formula & space group & method & remark & result \\
\hline
Sc₃S₄ & C2/m & DFT (r2SCAN) & - & magnetic moment 0.00 μB/formula unit \\
GeF₄ & I4̄3m & rev-vdW-DF2 & - & total magnetic moment 0.00 μB/formula unit \\
ZnInGeN3 & P21 & DFT (r2SCAN) & - & total magnetic moment per formula unit 0.00 μB \\
H3B7O9 & P1 & DFT (PBE) & - & total moment μ_tot 0.00 μB per formula unit \\
Cs₂V₂Br₅Cl & Amm2 & DFT (LDA) & not the ground state & magnetic moment per formula unit 6.0 μB \\
LiSc₂Rh₃ & P3̄m1 & DFT (r2SCAN) & - & total moment μ_tot 0.00 μB per formula unit \\
PbVNAs & P3m1 & DFT (PBEsol) & another spin order may be lower & magnetic moment per formula unit 1.11 μB \\
tolbachite (CuCl₂) & - & DFT (LDA) & - & total spin moment 0.00 μB/formula unit \\
FePt₅ & P3̄m1 & DFT (r2SCAN) & another spin order may be lower & net moment per formula unit 4.63 μB \\
Ba₃Ca₃HgSn₂ & P6̄2m & DFT (PBE) & - & magnetic moment 0.00 μB per formula unit \\
NdRh₂Al₁₀ & Cmcm & DFT (r2SCAN) & 4f moments left out & magnetic moment 0.00 μB per formula unit \\
NaGaTi₂O₆ & Amm2 & DFT (r2SCAN) & - & total magnetic moment 0.00 μB per formula unit \\
SrCaCl₃ & Cmmm & DFT (r2SCAN) & - & total moment μ_tot 0.00 μB per formula unit \\
H₄MnSb₃NS₆ & R3 & HISS & another spin order may be lower & magnetic moment 5.00 μB per formula unit \\
Zr₂VN & P6₃/mmc & DFT (PBEsol) & another spin order may be lower & magnetic moment per formula unit 1.26 μB \\
Li₄GeO₃(O₂) & P2₁ & DFT (r2SCAN) & - & net magnetic moment 0.00 μB/formula unit \\
MnSe & Pm3̄n & DFT (r2SCAN) & - & net moment per formula unit 0.00 μB \\
Li2SiF6 & P21212 & DFT (r2SCAN) & - & net magnetic moment 0.00 μB per formula unit \\
LaCuOTe & P4/nmm & DFT (r2SCAN) & - & net moment 0.00 μB/formula unit \\
Fe2MnNi & P2/m & DFT (r2SCAN) & not the ground state & magnetic moment per formula unit 9.40 μB \\
Zr₃CrSi₄C₈ & P1 & DFT (PBEsol) & another spin order may be lower & net magnetic moment 0.52 μB/formula unit \\
TiCoGe & Pnma & DFT (r2SCAN) & - & net magnetic moment 0.84 μB/formula unit \\
CrPb₂ & P6₂22 & TASK & not the ground state & magnetic moment 4.63 μB per formula unit \\
Rb₂AlB₃O₇ & P2₁/c & DFT (r2SCAN) & - & net magnetic moment 0.00 μB per formula unit \\
KSr₄Ag₂Si₂Cl₂F & R3̄m & r2SCAN+rVV10 & - & net moment m per formula unit 0.00 μ_B \\
Ti₂₁W₂O₄₈ & Pmm2 & DFT (r2SCAN) & - & net moment per formula unit 0.00 μB \\
MgGaSiAs₃ & Cc & r2SCAN+rVV10 & - & net moment 0.00 μB/formula unit \\
MnScZrS₄ & Imma & DFT (r2SCAN) & - & total magnetic moment 0.00 μB per formula unit \\
CaCu₃Ru₄O₁₂ & Im3̄ & DFT (r2SCAN) & - & total spin moment per formula unit 5.0 μB \\
Fe₅S₄ & I4/m & PBEsol+SOC & another spin order may be lower & net magnetic moment 13.70 μB per formula unit \\
NaCaSbO4 & P21/c & DFT (r2SCAN) & - & total spin moment 0.00 μB per formula unit \\
TiFeB₂ & Amm2 & MS-B86bl & another spin order may be lower & net magnetic moment 1.85 μB per formula unit \\